Cs3Bi2Br9 (P-3m1), Mg on Bi's site
functional: r2SCAN+rVV10 with HSE06 band edges
remark: further charges may be stable
ZPL energy for electron capture by the 0 charge state: 1.95 eV
reorganisation energy λ for electron capture by a centre of charge 0: 1.36 eV
mean phonon energy ħω for electron capture at q = 0: 17 meV
lower limit on the Huang–Rhys factor for electron capture by a center of charge 0: 79.0
classical electron capture barrier for charge state 0: 0.07 eV

rhombohedral Hf7Ca2O16 (R-3), Hf_i
functional: r2SCAN with HSE06 band edges
zero-phonon transition energy for hole capture by the q = +3 defect: 3.44 eV
reorganization energy for hole capture by the q = +3 defect: 1.02 eV
mean phonon energy Eph for capture of a hole by the +3 charge state: 63 meV
classical barrier for nonradiative hole capture in charge state +3: 1.43 eV
luminescence peak if a centre of charge +3 captures a hole radiatively: 2.42 eV
300 K emission peak width (FWHM) for capture of a VBM hole by the +3 charge state: 0.65 eV

tetragonal NbLaNaKO5 (P4/nmm), Vac_Na
functional: r2SCAN with HSE06 band edges
ZPL energy for electron capture by the 0 charge state: 3.77 eV
reorganisation energy λ for electron capture by a centre of charge 0: 1.67 eV
mean phonon energy ħω for electron capture at q = 0: 50 meV
lower limit on the Huang–Rhys factor for electron capture by a center of charge 0: 33.6
classical electron capture barrier for charge state 0: 0.66 eV
emission peak energy for radiative electron capture in charge state 0: 2.10 eV

monoclinic W2SeS3 (Pm), Vac_Se
functional: r2SCAN+rVV10 with HSE06 band edges
zero-phonon transition energy for hole capture by the q = -1 defect: 1.04 eV
reorganization energy for hole capture by the q = -1 defect: 0.10 eV
mean phonon energy Eph for capture of a hole by the -1 charge state: 20 meV
S (Huang–Rhys, lower bound) for h⁺ capture at q = -1: 4.8
classical barrier for nonradiative hole capture in charge state -1: 2.28 eV
luminescence peak if a centre of charge -1 captures a hole radiatively: 0.94 eV

MgGe2O5 (P-1), Mg vacancy
functional: r2SCAN with HSE06 band edges
ZPL energy for electron capture by the -1 charge state: 2.59 eV
reorganisation energy λ for electron capture by a centre of charge -1: 1.20 eV
mean phonon energy ħω for electron capture at q = -1: 62 meV
lower limit on the Huang–Rhys factor for electron capture by a center of charge -1: 19.4
classical electron capture barrier for charge state -1: 0.40 eV
emission peak energy for radiative electron capture in charge state -1: 1.39 eV

monoclinic CdAg2SiSe3S (Cm), Vac_Se, Wyckoff site 2a, x = 0.67, y = 0, z = 0.24
functional: r2SCAN+rVV10 with HSE06 band edges
ZPL energy for electron capture by the +2 charge state: 0.99 eV
reorganisation energy λ for electron capture by a centre of charge +2: 0.97 eV
mean phonon energy ħω for electron capture at q = +2: 11 meV
lower limit on the Huang–Rhys factor for electron capture by a center of charge +2: 91.5
classical electron capture barrier for charge state +2: 0.00 eV

α-GeTe (R3m), Cr_Ge
functional: r2SCAN+rVV10 with HSE06 band edges
zero-phonon transition energy for hole capture by the q = -1 defect: 0.44 eV
reorganization energy for hole capture by the q = -1 defect: 0.06 eV
luminescence peak if a centre of charge -1 captures a hole radiatively: 0.38 eV
300 K emission peak width (FWHM) for capture of a VBM hole by the -1 charge state: 0.14 eV

tetragonal Ta2ZnO6 (P4_2/mnm), O_i
functional: r2SCAN with HSE06 band edges
zero-phonon transition energy for hole capture by the q = -2 defect: 2.38 eV
classical barrier for nonradiative hole capture in charge state -2: 0.09 eV

monoclinic Bi2P4O13 (C2/c), Vac_O, 8f lattice site located at 0.11, 0.49, 0.39
functional: r2SCAN with HSE06 band edges
zero-phonon transition energy for hole capture by the q = -1 defect: 4.94 eV
reorganization energy for hole capture by the q = -1 defect: 1.15 eV
mean phonon energy Eph for capture of a hole by the -1 charge state: 69 meV
classical barrier for nonradiative hole capture in charge state -1: 3.10 eV
luminescence peak if a centre of charge -1 captures a hole radiatively: 3.79 eV
300 K emission peak width (FWHM) for capture of a VBM hole by the -1 charge state: 0.71 eV

monoclinic CdAg2SiTeSe3 (Cm), P_Si
functional: r2SCAN+rVV10 with HSE06 band edges
remark: further charges may be stable
zero-phonon transition energy for hole capture by the q = -1 defect: 0.83 eV
reorganization energy for hole capture by the q = -1 defect: 0.52 eV

delta-GeS2, Ga_Ge
functional: r2SCAN+rVV10 with HSE06 band edges
remark: further charges may be stable
ZPL energy for electron capture by the 0 charge state: 2.39 eV
reorganisation energy λ for electron capture by a centre of charge 0: 0.55 eV
mean phonon energy ħω for electron capture at q = 0: 28 meV
lower limit on the Huang–Rhys factor for electron capture by a center of charge 0: 19.9
classical electron capture barrier for charge state 0: 1.52 eV
emission peak energy for radiative electron capture in charge state 0: 1.83 eV

rhombohedral AlGaF6 (R-3), Si_Al
functional: r2SCAN with HSE06 band edges
remark: further charges may be stable
zero-phonon transition energy for hole capture by the q = 0 defect: 7.01 eV
reorganization energy for hole capture by the q = 0 defect: 2.36 eV
mean phonon energy Eph for capture of a hole by the 0 charge state: 64 meV
S (Huang–Rhys, lower bound) for h⁺ capture at q = 0: 36.8
classical barrier for nonradiative hole capture in charge state 0: 2.30 eV
luminescence peak if a centre of charge 0 captures a hole radiatively: 4.65 eV